In experiments on NiO (Fm-3m), the ordered moment is 1.8 μB (for Ni, antiferromagnetic). With PBEsol, we obtain for NiO in Fm-3m (remark: doubtful) an electronic DOS in a window of about ±0.4 eV centered on the Fermi energy of 0.904 states/eV per atom and a maximum atom-resolved spin moment of 0.806 μ_B.
Calculations on W3MoS2Te6 in Pm (-3.6% [100] uniaxial strain) with r²SCAN+D3(BJ) yield an electronic DOS in a window of about ±0.4 eV centered on the Fermi energy of 0.205 states/eV per atom, a strain energy Es of 15.70 meV/atom and an applied uniaxial stress (σ > 0 for tension) of -5.744 GPa.
Calculations on molybdenum tungsten nitride (MoWN2) in P3m1 (SL with (m, n) = (2, 2)) with PBEsol yield an electronic DOS in a window of about ±0.4 eV centered on the Fermi energy of 0.369 states/eV per atom.
With LDA, we obtain for scandium lead sulfide (Sc3PbS4) in Pm-3m an electronic DOS in a window of about ±0.4 eV centered on the Fermi energy of 0.510 states/eV per atom, a modulus of rigidity (Hill average) of 51.78 GPa, a VRH-averaged elastic modulus E of 131.9 GPa, a Poisson's ratio (Hill) of 0.274, an isotropic aggregate VP of 5.652 km/s and a transverse wave speed cT in a polycrystalline solid of 3.154 km/s.
With PBEsol, we obtain for intermetallic Ba3Zn2Cd in P-3m1 an electronic DOS in a window of about ±0.4 eV centered on the Fermi energy of 0.825 states/eV per atom, a mixing energy relative to BaCd and BaZn in the Pm-3m structure of 6.184 meV/atom, a modulus of rigidity (Hill average) of 16.03 GPa, a VRH-averaged elastic modulus E of 39.58 GPa, a highest Γ-point phonon frequency of the simulation cell of 101.1 cm⁻¹ and a Poisson's ratio (Hill) of 0.234.
With r2SCAN, we obtain for cubic CoSe2 in Pa-3 (+2% uniaxial strain along [111], other dimensions held) an electronic DOS in a window of about ±0.4 eV centered on the Fermi energy of 0.725 states/eV per atom.
Calculations on tantalum niobium carbide (TaNbC2) in P4/nmm (SL with (m, n) = (2, 2)) with LDA yield an electronic DOS in a window of about ±0.4 eV centered on the Fermi energy of 0.344 states/eV per atom.
Calculations on Ni12Al2BiSb in Fmm2 with r2SCAN yield an electronic DOS in a window of about ±0.4 eV centered on the Fermi energy of 0.778 states/eV per atom.
With LDA, we obtain for a neutral Au antisite on the Sc site (AuSc) in scandium gold germanide (ScAuGe) in P63mc (36-atom host supercell) an electronic DOS in a window of about ±0.4 eV centered on the Fermi energy of 0.261 states/eV per atom.
Calculations on α-Ta2C with AM05 yield an electronic DOS in a window of about ±0.4 eV centered on the Fermi energy of 0.286 states/eV per atom, an unscreened plasma energy averaged over polarisation directions of 3.619 eV, a ħω_p,ab of 3.496 eV, a ħω_p,c of 3.852 eV, a directionally averaged resistivity–mean free path product of 22.68 10⁻¹⁶ Ω m² and a resistivity–mean free path product in the basal plane of 24.18 10⁻¹⁶ Ω m².
Calculations on intermetallic SrAg3 in Pm-3m with PBE yield an electronic DOS in a window of about ±0.4 eV centered on the Fermi energy of 0.446 states/eV per atom.
Calculations on YAg in R-3m with revTPSS yield an electronic DOS in a window of about ±0.4 eV centered on the Fermi energy of 0.831 states/eV per atom.